Computed values

At the PET-OMat-S (machine-learned potential) level, trigonal ordered Ga0.5Al0.5Sb0.75P0.25 (P3m1) (-3% biaxial strain in the (0001) plane) shows a strain energy of 19.44 meV/atom and a direction-averaged in-plane stress σ_ip (positive for tension) of -3.894 GPa.
At the PET-OMAD-S (machine-learned potential) level, WC-type NbN (P-6m2) (-2% biaxial strain in the (11-20) plane) shows a strain energy of 17.47 meV/atom and a direction-averaged in-plane stress σ_ip (positive for tension) of -13.28 GPa.
According to LAK, cubic GaSb (+1.5% biaxial strain in the (110) plane, other dimensions held) has a strain energy of 5.114 meV/atom and a direction-averaged in-plane stress σ_ip (positive for tension) of 1.627 GPa.
According to r2SCAN, Mg2Si (Fm-3m) (-1% biaxial strain in the (110) plane) has a strain energy of 1.931 meV/atom and a direction-averaged in-plane stress σ_ip (positive for tension) of -1.492 GPa.
According to RPBE, tetragonal CdAs2 (I4_122) (-1.6% biaxial strain in the (001) plane) has a strain energy of 3.084 meV/atom and a direction-averaged in-plane stress σ_ip (positive for tension) of -0.803 GPa.
At the GFN1-xTB (tight binding) level, zinc-blende AlP (+0.8% uniaxial strain along [001]) shows a strain energy of 0.300 meV/atom and an applied uniaxial stress (σ > 0 for tension) of 0.540 GPa.
At the PBE level, trigonal ordered Cd0.5Hg0.5S (P3m1) (-3.6% biaxial strain in the (10-10) plane, other dimensions held) shows a strain energy of 27.47 meV/atom and a direction-averaged in-plane stress σ_ip (positive for tension) of -4.855 GPa.
At the revPBE+D3(BJ) level, monoclinic InS (C2/m) (+1% biaxial strain in the (001) plane, other dimensions held) shows a strain energy of 2.187 meV/atom and a direction-averaged in-plane stress σ_ip (positive for tension) of 1.526 GPa.
At the MEAM (force field) level, fcc Ca (Fm-3m) (+2% biaxial strain in the (111) plane, other dimensions held) shows a strain energy of 4.379 meV/atom and a direction-averaged in-plane stress σ_ip (positive for tension) of 0.765 GPa.
At the MACE-MPA-0+D3(BJ) (machine-learned potential) level, BaSrHfTiO6 (Pmmm) (-3% uniaxial strain along [001], other dimensions held) shows a strain energy of 12.63 meV/atom and an applied uniaxial stress (σ > 0 for tension) of -10.49 GPa.
At the PET-MAD-S 1.6 (machine-learned potential) level, rhombohedral Ti5W3C4 (R3m) (-0.5% biaxial strain in the (0001) plane) shows a strain energy of 0.720 meV/atom and a direction-averaged in-plane stress σ_ip (positive for tension) of -1.840 GPa.
At the PBE level, rhombohedral MgGeN2 (R-3m) (+1.6% uniaxial strain along [0001]) shows a strain energy of 3.041 meV/atom and an applied uniaxial stress (σ > 0 for tension) of 6.357 GPa.
At the PBE+D3 level, α-LiAlO2 (+3.38% shear strain between [0001] and [1-100]) shows a strain energy of 2.056 meV/atom and a shear stress σ_s of 2.489 GPa.
According to PBE+D3(BJ), trigonal SiC (P3m1) (+1.5% biaxial strain in the (0001) plane) has a strain energy of 8.129 meV/atom and a direction-averaged in-plane stress σ_ip (positive for tension) of 7.908 GPa.
According to PBE, trigonal AlB2N2P (P3m1) (-1.5% biaxial strain in the (0001) plane) has a strain energy of 5.916 meV/atom and a direction-averaged in-plane stress σ_ip (positive for tension) of -6.864 GPa.
According to optB86b-vdW, rutile GeO2 (+4.5% biaxial strain in the (100) plane) has a strain energy of 42.99 meV/atom and a direction-averaged in-plane stress σ_ip (positive for tension) of 15.96 GPa.